Li3Sc [Pm-3m] / DFT-PBEsol / conventional cell volume: 83.71 Å³ / number of atoms in the cell: 4 / volume per atom: 20.93 Å³
RhTe [Fm-3m, no. 225] / DFT-r2SCAN / conventional cell volume: 162.2 Å³ / number of atoms in the cell: 8 / volume per atom: 20.27 Å³
Ag2CdSiSe2Te2 [Fmm2] / DFT-PBEsol / conventional cell volume (32 atoms): 885.4 Å³
NaSnH [P21/m, no. 11] / DFT-HSE06 / conventional cell volume (6 atoms): 130.7 Å³
LaCuS2 [P21/c, no. 14] / r2SCAN+rVV10 / conventional cell volume (Z = 4): 326.9 Å³ / volume per atom: 20.43 Å³
CsCdGaP2 [C2/m, no. 12] / DFT-r2SCAN / conventional cell volume: 570.7 Å³ / number of formula units Z: 4
Sr2SnH8 [C2/m, no. 12] / DFT-r2SCAN / conventional cell volume (Z = 2): 322.6 Å³ / volume per atom: 14.66 Å³
Mg2ZnS3 [Cc, no. 9] / DFT-r2SCAN / conventional cell volume: 518.9 Å³ / number of atoms in the cell: 24
Hf3AlN [Cmcm, no. 63] / MS-PBEl / conventional cell volume (Z = 4): 331.5 Å³
Ca3Cu2 [P-3m1] / PET-MAD-S 1.6 (machine-learned potential) / conventional cell volume (5 atoms): 132.9 Å³ / volume per atom: 26.57 Å³
AgAl7 [P2/m, no. 10] / SCAN / conventional cell volume: 128.9 Å³ / number of atoms in the cell: 8
ThSiTe [I4/mmm, no. 139] / r2SCAN+rVV10 / conventional cell volume: 318.7 Å³ / number of formula units Z: 4
Ta4AlGa [I422, no. 97] / DFT-r2SCAN / conventional cell volume: 202.7 Å³ / number of formula units Z: 2
NiAs-type BaO [P63/mmc] / rigid-ion Morse (force field) / conventional cell volume: 83.57 Å³ / number of formula units Z: 2
Ca2SbAu [I4/mmm, no. 139] / DFT-PBEsol / conventional cell volume: 201.7 Å³ / number of formula units Z: 2
VRuPdAu [Pmmm, no. 47] / DFT-r2SCAN (remark: doubtful) / conventional cell volume: 59.52 Å³ / number of atoms in the cell: 4
Ge3TeI2Br2 [C2] / r2SCAN+rVV10 / conventional cell volume: 504.3 Å³ / number of formula units Z: 2 / volume per atom: 31.52 Å³
Ca2InGaN2 [P4mm, no. 99] / PET-OMat-S (machine-learned potential) / conventional cell volume: 105.0 Å³ / number of formula units Z: 1
Fe4N [P-43m, no. 215] / PET-OMat-S (machine-learned potential) / conventional cell volume (Z = 1): 54.72 Å³ / volume per atom: 10.94 Å³
KLaSn2O6 [Fm-3m, no. 225] / DFT-r2SCAN / conventional cell volume (Z = 4): 531.9 Å³
TaAg55Al8 [P4/mmm, no. 123] / DFT-r2SCAN / conventional cell volume (Z = 1): 1090 Å³
GeSiC2 [I-42d, no. 122] / PET-MAD-S 1.6 (machine-learned potential) / conventional cell volume: 178.1 Å³ / number of formula units Z: 4
Rb2N3I [P4/mbm] / DFT-HSE06 / conventional cell volume: 328.4 Å³ / number of atoms in the cell: 12
Pt2TeSe6 [P-31m, no. 162] / optB88-vdW (remark: doubtful: it relaxed to a cell whose proportions differ from the given one's by over 8%) / conventional cell volume: 217.0 Å³ / number of formula units Z: 1